Within r²SCAN, Hf<sub>2</sub>TiNi<sub>2</sub>Rh<sub>2</sub>As<sub>4</sub> (No. 6) is found to have a constant-volume heat capacity at 50 K of 75 J/(mol K), a constant-volume heat capacity at 100 K of 173 J/(mol K), a constant-volume heat capacity at 200 K of 240 J/(mol K), a constant-volume heat capacity at 298 K of 257 J/(mol K), a constant-volume heat capacity at 600 K of 271 J/(mol K) and a constant-volume heat capacity at 1000 K of 273 J/(mol K).
Within r²SCAN, LuRe2 (P63/mmc) is found to have a vibrational entropy at 50 K of 12.3 J/(mol K), a vibrational entropy at 100 K of 42.0 J/(mol K), a vibrational entropy at 200 K of 86.1 J/(mol K), a vibrational entropy at 298 K of 114.6 J/(mol K), a vibrational entropy at 600 K of 165.9 J/(mol K) and a vibrational entropy at 1000 K of 204.0 J/(mol K).
ScAlV<sub>2</sub>O<sub>6</sub> (No. 1) was studied in r²SCAN+U, where its constant-volume heat capacity at 50 K equals 10 J/(mol K), its constant-volume heat capacity at 100 K equals 49 J/(mol K), its constant-volume heat capacity at 200 K equals 134 J/(mol K), its constant-volume heat capacity at 298 K equals 181 J/(mol K), its constant-volume heat capacity at 600 K equals 229 J/(mol K) and its constant-volume heat capacity at 1000 K equals 242 J/(mol K).
TlMnAs<sub>3</sub>S<sub>6</sub> (No. 159) was studied in r²SCAN, where its constant-volume heat capacity at 50 K equals 95 J/(mol K), its constant-volume heat capacity at 100 K equals 166 J/(mol K), its constant-volume heat capacity at 200 K equals 231 J/(mol K), its constant-volume heat capacity at 298 K equals 252 J/(mol K), its constant-volume heat capacity at 600 K equals 268 J/(mol K) and its constant-volume heat capacity at 1000 K equals 272 J/(mol K).
Within PBEsol+DMFT, CoPt (P-3m1) is found to have a Sommerfeld coefficient of 44.84 mJ/(mol K²).
Within r²SCAN, SrAu<sub>3</sub> (No. 62) is found to have a distance to the convex hull of 29 meV atom⁻¹, an E<sub>coh</sub> per atom of 3.62 eV atom⁻¹, a N(E<sub>F</sub>) of 0.26 per eV per atom, a band-structure Sommerfeld coefficient γ<sub>band</sub> of 2.48 mJ/(mol K²), a mass density of 12.25 g cm⁻³ and a SOC-corrected formation energy of -0.605 eV atom⁻¹.
Within PET-OMAD-S (machine-learned potential), BeCdGe2P4 (I-4) is found to have an average linear thermal expansion coefficient at 300 K of 4.635 ppm/K, an average Grüneisen parameter at 300 K of 0.614, a C<sub>p</sub>(300 K) of 170.08 J/(mol K) and a S(298.15 K) of 203.60 J/(mol K).
Within r²SCAN, Ir<sub>2</sub>ZrIn (No. 139) is found to have a distance to the convex hull of 0.0 meV atom⁻¹, an E<sub>coh</sub> per atom of 6.31 eV atom⁻¹, a N(E<sub>F</sub>) of 0.23 per eV per atom, a band-structure Sommerfeld coefficient γ<sub>band</sub> of 2.20 mJ/(mol K²), a mass density of 14.35 g cm⁻³ and a SOC-corrected formation energy of -0.707 eV atom⁻¹.